Crystal	Space group	Case	Method	Remark	Result	experiment
Cu2 S2 Te1 Zr1	C2/m	-	r2SCAN meta-GGA	-	energy separation between the two highest valence bands 0.23 eV	-
BaLaTi2C5	P4/mmm	-	r2SCAN meta-GGA	-	volume 15.9 Å³ per atom	-
C1 F1 O3 Rb3	R-3c	holes in the valence band	r²SCAN + SOC	The holes are so heavy that they may hop rather than move in bands, which the calculation assumes	thermopower S with 1e+18 carriers/cm³ at 300 K 715 μV K⁻¹; thermopower S with 1e+19 carriers/cm³ at 300 K 517 μV K⁻¹; thermopower S with 1e+20 carriers/cm³ at 300 K 319 μV K⁻¹; thermopower S with 1e+21 carriers/cm³ at 300 K 127 μV K⁻¹	-
Ca1 Ir1 Ni1	C2/m	neutral V_Ni center, 36-atom supercell, referenced to the pure elements	r2SCAN meta-GGA	-	E_form 1.36 eV	-
monoclinic Cu2SiS3	Cc	-	HSE06 hybrid DFT	-	minimum first-shell coordination distance d_min of Si 2.088 angstrom; longest center-to-vertex distance in the Si coordination polyhedron 2.237 angstrom	-
C6H16O14	P-1	-0.5% (001) biaxial strain	rVV10	-	longest center-to-vertex distance in the H coordination polyhedron 1.016 angstrom	-
F6 Np1 Rb3	P21/c	-	r²SCAN+U	-	Rb 4p electron count per atom (filled states) 6.0; mean energy of the filled rubidium 4p states measured from the valence band edge -11.84 eV; Np 6d electron count per atom (filled states) 0.9; mean energy of the filled neptunium 6d states measured from the valence band edge -6.11 eV; Np 5f electron count per atom (filled states) 4.2; mean energy of the filled neptunium 5f states measured from the valence band edge -0.25 eV	-
beta-copper iodide	P63mc	-	r²SCAN+rVV10	-	hole effective mass mh* in the (001) plane 1.0 m₀; hole effective mass along the c axis 1.4 m₀	CuI (F-43m): hole mass 1.4 m_e (from emission band temperature shift, exciton-electron collision emission)
Co3 Mn5 Nb3 Zn1	P3m1	-	GGA-PBEsol	-	volume 12.2 Å³ per atom	-
Ge2 S6 Si1 Sn1 Te2	P1	-	GGA-PBEsol	-	mean S–neighbor distance (2 nearest neighbors) 2.271 angstrom	-
diamond cubic silicon	Fd-3m	-	time-dependent LDA	-	energy loss at the strongest EEL peak by time-dependent density functional theory 16.7 eV	-
selenium	C2221	uniaxial strain ∥ [010]: -2%	HSE06+D3(BJ)	-	effective mass of electrons 0.76 m₀	-
C1 Ga1 V2	R-3m	-	PBEsol+DMFT	-	long-time d-shell moment in the paramagnet (maximum over sites) 0.160 μ_B; largest unscreened (instantaneous) d-shell local moment 1.800 μ_B; quasiparticle mass enhancement 1/Z 1.226	-
SrGeN2	P21/c	-	r2SCAN meta-GGA	-	volume 15.2 Å³ per atom	-
Nb5VMo2	C2	-	mBEEF	-	mean density of states in a window of roughly ±0.2 eV centred on EF 0.975 states/eV per atom	-
As1 Cs3 Cu1 Rb2 Sb1	R3m	-	PBEsol+D3(BJ)	-	effective mass of electrons 0.19 m₀	-
C14H10O4N2	P-1	-	r²SCAN + SOC	-	SOC-induced valence-band spin splitting 0.00 meV; spin-splitting parameter α of the valence band 0.00 eV Å; spin-orbit-induced spin splitting in the conduction band 0.00 meV; spin-splitting coefficient α for conduction electrons 0.00 eV Å	-
amorphous Ge22Sb22Se24Te32	-	-	r²SCAN+rVV10	a learned potential made the glass	ε∞ 14.7; static permittivity εs 31.8	-
orthorhombic perovskite yttrium indium oxide	-	(0 0 1) surface plane, t_film = 8.2 Å	DFT-LDA	-	surface ionization potential (IP) 6.33 eV	-
amorphous O0.6La0.2Al0.2	-	Cu_i center, average over sites	HSE06 hybrid DFT	this method failed its lab check; a learned potential made the glass	effective U for charge state +2 1.48 eV; effective U for charge state +1 2.61 eV; effective U for charge state 0 -0.50 eV	-
Cd1 Pb4 Te5	C2/m	(1 0 0) surface plane, t_film = 7.7 Å	r²SCAN+SOC	doubtful: it includes the strain energy of another functional's geometry	γ_surf 0.34 J/m^2	-
LaAgOS	P4bm	-	r2SCAN meta-GGA	-	bulk-to-shear modulus ratio 2.91; longitudinal wave speed cL 4.14 km s⁻¹; shear wave velocity 2.01 km s⁻¹; average acoustic velocity 2.26 km s⁻¹; characteristic Debye temperature Θ 252 K; κ_min 0.64 W/(m K)	-
Cs2 In2 O16 Te6	P-1	-	r²SCAN shifted to the HSE06 gap	-	RI (long-wavelength limit) 1.90; high-frequency dielectric constant 3.63; 589 nm refractive index 1.95; optical birefringence (λ → ∞) 0.135; birefringence at a wavelength of 589 nm 0.149; constringence 27	-
CsCl-type InLa	Pm-3m	-	optB88-vdW	-	volume 31.0 Å³ per atom	-